Cu6TaNbSe8 [F-43m] by r2SCAN -> Cu-site V_zz -1.47 ×10²¹ V/m², EFG asymmetry parameter η at the Cu site 0.33, magnitude of C_Q(Cu) 7.83 MHz, highest ν_NQR(Cu) 3.99 MHz, Ta-site V_zz 0.00 ×10²¹ V/m², Nb-site V_zz 0.00 ×10²¹ V/m²